DFT results

tetragonal Zr2Co (space group I4/mcm) by LDA => unit cell volume 205.6 Å³, number of atoms in the cell 12
tetragonal MgNi2In (space group P4/mmm) by r²SCAN => conventional cell volume (4 atoms) 57.48 Å³
tetragonal TaTiPd2 (space group P4mm) by vdW-DF3-opt1 => unit cell volume 63.08 Å³, number of atoms in the cell 4
orthorhombic NiGaMoO4 (space group Imma) by r2SCAN+U => unit cell volume 306.3 Å³, number of atoms in the cell 28